r²SCAN run on ordered Cd₀.₂Zn₀.₈Te in P3m1, +1% biaxial strain in the (0001) plane finished: energy relative to the unstrained cell = 1.777 meV/atom, mean in-plane stress, positive in tension = 0.934 GPa
mBEEF run on B₂NP in P4̄m2, -1.5% biaxial strain in the (110) plane finished: energy relative to the unstrained cell = 7.569 meV/atom, mean in-plane stress, positive in tension = -9.127 GPa
SevenNet-l3i5 (machine-learned potential) run on Hf₂InTe₄ in P2/m, +2% uniaxial strain along [010] finished: energy relative to the unstrained cell = 1.547 meV/atom, uniaxial stress, positive in tension = 0.712 GPa
PBEsol+D3(BJ) run on orthorhombic silicon(IV) sulfide, -3% uniaxial strain along [100] (remark: doubtful: it relaxed to a cell whose proportions differ from the given one's by over 8%) finished: energy relative to the unstrained cell = 0.430 meV/atom, uniaxial stress, positive in tension = -0.184 GPa
MACE-MPA-0 (machine-learned potential) run on Al₂BP₃ in Imm2, +2.25% biaxial strain in the (001) plane, other dimensions held finished: energy relative to the unstrained cell = 10.31 meV/atom, mean in-plane stress, positive in tension = 4.052 GPa
r²SCAN run on tantalum tetratelluride in P4/mcc, +1.6% uniaxial strain along [001] finished: energy relative to the unstrained cell = 2.371 meV/atom, uniaxial stress, positive in tension = 1.534 GPa
r2SCAN+D3(BJ) run on phosphorus(III) fluoride in Ama2, +0.75% biaxial strain in the (100) plane finished: energy relative to the unstrained cell = -0.332 meV/atom, mean in-plane stress, positive in tension = 0.163 GPa
MS-PBEl run on TaNiGa in F-43m, -2% biaxial strain in the (001) plane finished: energy relative to the unstrained cell = 14.07 meV/atom, mean in-plane stress, positive in tension = -7.183 GPa
Buckingham (force field) run on titanium(IV) oxide-II, +1.2% uniaxial strain along [010] finished: energy relative to the unstrained cell = 0.984 meV/atom, uniaxial stress, positive in tension = 2.637 GPa
r²SCAN run on AgAu₃Hg₄S₄ in P1̄, +1.5% biaxial strain in the (100) plane finished: energy relative to the unstrained cell = 1.620 meV/atom, mean in-plane stress, positive in tension = 0.690 GPa
TM run on Ca₂Ir₃As₄ in P4mm, +1.5% uniaxial strain along [001] finished: energy relative to the unstrained cell = 1.420 meV/atom, uniaxial stress, positive in tension = 1.568 GPa
r²SCAN run on KLiCu₂Br₄ in I222, -0.5% uniaxial strain along [010] finished: energy relative to the unstrained cell = 0.032 meV/atom, uniaxial stress, positive in tension = -0.072 GPa
PBEsol run on Ag₃AuTeSe in R3, +0.8% biaxial strain in the (0001) plane finished: energy relative to the unstrained cell = 0.843 meV/atom, mean in-plane stress, positive in tension = 0.733 GPa
HSE06 run on ordered Sn₀.₂₅Si₀.₂₅Ge₀.₅ in Pm, -1% uniaxial strain along [010] finished: energy relative to the unstrained cell = 0.924 meV/atom, uniaxial stress, positive in tension = -1.201 GPa
PET-OMat-S (machine-learned potential) run on TiNiSi₄ in R3̄m, -1.5% uniaxial strain along [11-20] finished: energy relative to the unstrained cell = 1.304 meV/atom, uniaxial stress, positive in tension = -1.946 GPa
GFN1-xTB (tight binding) run on Pb3CdSeTe3 in Cm, +1% biaxial strain in the (001) plane finished: energy relative to the unstrained cell = 1.794 meV/atom, mean in-plane stress, positive in tension = 0.990 GPa
PBEsol run on PbCdSnS₃ in P3m1, +1.5% biaxial strain in the (0001) plane, other dimensions held finished: energy relative to the unstrained cell = 4.780 meV/atom, mean in-plane stress, positive in tension = 2.151 GPa
rigid-ion Morse (force field) run on SrCaMg₄O₆ in C2/m, +1.5% biaxial strain in the (001) plane, other dimensions held finished: energy relative to the unstrained cell = 4.847 meV/atom, mean in-plane stress, positive in tension = 4.166 GPa
r²SCAN run on Pb₅HgSe₆ in C2/m, -1.5% biaxial strain in the (001) plane finished: energy relative to the unstrained cell = 2.773 meV/atom, mean in-plane stress, positive in tension = -1.028 GPa
PBEsol run on ilmenite-type ZnGeO3 in R-3, +2.25% shear strain between [0001] and [1-100] finished: energy relative to the unstrained cell = 0.468 meV/atom, shear stress = 0.676 GPa
PBEsol run on beta-CuCNS in R3m, -1% biaxial strain in the (10-10) plane finished: energy relative to the unstrained cell = 1.748 meV/atom, mean in-plane stress, positive in tension = -1.457 GPa
r²SCAN run on Mg₂SO in Cmmm, +5.4% shear strain between [010] and [100] finished: energy relative to the unstrained cell = 2.448 meV/atom, shear stress = 0.846 GPa
r2SCAN+rVV10 run on K₂ZrTiO₆ in Cm, +1.6% uniaxial strain along [100] finished: energy relative to the unstrained cell = 1.099 meV/atom, uniaxial stress, positive in tension = 1.657 GPa
N12 run on Ba₂Ag₂S₂Se in C2/m, +1.5% biaxial strain in the (001) plane finished: energy relative to the unstrained cell = 2.733 meV/atom, mean in-plane stress, positive in tension = 1.198 GPa
spline MEAM (force field) run on elemental silicon-III, +1.5% uniaxial strain along [110] finished: energy relative to the unstrained cell = 2.649 meV/atom, uniaxial stress, positive in tension = 2.559 GPa
PET-MAD-S 1.6 (machine-learned potential) run on NbAu₂ in P6/mmm, -4.5% biaxial strain in the (11-20) plane finished: energy relative to the unstrained cell = 75.60 meV/atom, mean in-plane stress, positive in tension = -18.27 GPa
MACE-MPA-0 (machine-learned potential) run on SnB2TiO6 in R-3, +1.6% biaxial strain in the (11-20) plane finished: energy relative to the unstrained cell = 3.555 meV/atom, mean in-plane stress, positive in tension = 3.050 GPa
PET-OMat-S (machine-learned potential) run on InGa₃AsSb₃ in R3m, -1.5% biaxial strain in the (0001) plane finished: energy relative to the unstrained cell = 4.011 meV/atom, mean in-plane stress, positive in tension = -1.456 GPa
PBEsol run on Ga₄BAs₅ in R3m, +0.5% uniaxial strain along [11-20] finished: energy relative to the unstrained cell = 0.161 meV/atom, uniaxial stress, positive in tension = 0.513 GPa
MEAM (force field) run on B1 titanium(IV) carbide, -1% uniaxial strain along [111] finished: energy relative to the unstrained cell = 1.120 meV/atom, uniaxial stress, positive in tension = -3.321 GPa
r2SCAN+D3(BJ) run on thorium nitride bromide in P4/nmm, -0.5% biaxial strain in the (001) plane finished: energy relative to the unstrained cell = 0.460 meV/atom, mean in-plane stress, positive in tension = -0.684 GPa
GFN1-xTB (tight binding) run on NiCu6 in C2/m, +0.75% uniaxial strain along [010] finished: energy relative to the unstrained cell = 0.152 meV/atom, uniaxial stress, positive in tension = 0.315 GPa